First-principles data

I4/mmm Bi2O2Se(101) on R-3m TlBiS2(01-12) was studied in r2SCAN+rVV10 with HSE06 band edges, where its valence offset (film less substrate) equals -0.640 eV and its conduction offset (film less substrate) equals -0.0888 eV.
Within r2SCAN+rVV10 with HSE06 band edges, PtS2(0001) covered by PbZrO3(011) is found to have a valence offset (film less substrate) of -1.10 eV and a conduction offset (film less substrate) of 1.23 eV.
Within r2SCAN+rVV10 with dielectric-dependent hybrid r2SCAN band edges, CuAlSe2(110) covered by MgGeP2(110), lattice match 3 (remark: this method missed its lab check) is found to have a valence offset (film less substrate) of -0.15 eV and a conduction offset (film less substrate) of -0.44 eV.
Within r2SCAN+rVV10 with HSE06 band edges, Pbam Ca2SnO4(010) on F-43m CdS(110) is found to have a valence offset (film less substrate) of -1.68 eV and a conduction offset (film less substrate) of 0.69 eV.
Within r2SCAN+rVV10 with HSE06 band edges, SnNb2O6(100) covered by Ba3As2O8(0001) is found to have a valence offset (film less substrate) of -1.37 eV and a conduction offset (film less substrate) of 2.42 eV.
Within r2SCAN+rVV10, AlInP2(100) [zincblende (110)] covered by GaP(110), lattice match 3 (remark: this method missed its lab check) is found to have a valence offset (film less substrate) of 0.14 eV and a conduction offset (film less substrate) of 0.11 eV.
CdTe(110) covered by ZnSnSb2(110) was studied in r2SCAN+rVV10 (remark: not checked against measurements), where its valence offset (film less substrate) equals 0.76 eV and its conduction offset (film less substrate) equals -0.11 eV.
AlAs(110) covered by AlInP2(112) [zincblende (110)] was studied in r2SCAN+rVV10 (remark: not checked against measurements), where its valence offset (film less substrate) equals -0.06 eV and its conduction offset (film less substrate) equals 0.07 eV.
Within r2SCAN+rVV10 with HSE06 band edges, CaO(100) covered by PbTe(100) is found to have a valence offset (film less substrate) of 1.69 eV.
Within r2SCAN+rVV10 with HSE06 band edges, Y3Al5O12(100) covered by NaBr(110), lattice match 3 is found to have a valence offset (film less substrate) of 0.904 eV and a conduction offset (film less substrate) of -0.00538 eV.
Within r2SCAN+rVV10 with HSE06 band edges, F-43m ZnS(110) on Pnma LaFeO3(100) is found to have a valence offset (film less substrate) of 1.12 eV and a conduction offset (film less substrate) of 0.864 eV.
RuAs2(010) covered by CaPdF6(01-12) was studied in r2SCAN+rVV10 with HSE06 band edges, where its valence offset (film less substrate) equals -3.39 eV and its conduction offset (film less substrate) equals 0.05 eV.
CuInSe2(110) covered by cubic CuI(110) was studied in HSE (remark: not checked against measurements), where its valence offset (film less substrate) equals 0.11 eV and its conduction offset (film less substrate) equals 1.92 eV.
Within r2SCAN+rVV10 with dielectric-dependent hybrid r2SCAN band edges, AlInP2(112) [zincblende (110)] covered by cubic CdS(110), lattice match 2 (remark: not checked against measurements) is found to have a valence offset (film less substrate) of -1.01 eV and a conduction offset (film less substrate) of -0.78 eV.
InN(11-20) covered by AlGaAs2(100) [zincblende (110)] was studied in r2SCAN+rVV10 with HSE06 band edges, where its valence offset (film less substrate) equals 1.03 eV and its conduction offset (film less substrate) equals 2.10 eV.
Within r2SCAN+rVV10 with HSE06 band edges, MgGeP2(100) covered by KI(100) is found to have a valence offset (film less substrate) of -1.69 eV and a conduction offset (film less substrate) of 0.94 eV.